monoclinic Ti2ZrCa3Si3O15 [C2/c, No. 15] | PBE0 | unit cell volume (96 atoms) 1147 Å³ | volume per atom 11.95 Å³
K6LaSb3 [C2/m] | r2SCAN meta-GGA | volume of the unit cell 1687 Å³ | number of atoms in the cell 40 | volume per atom 42.17 Å³
monoclinic CdAsP [C2, No. 5] | r2SCAN meta-GGA | unit cell volume (12 atoms) 258.1 Å³
rhombohedral ZnPdMgSr [R3m, No. 160] | BEEF-vdW | cell volume V (hexagonal axes) 303.8 Å³ | number of atoms in the cell 12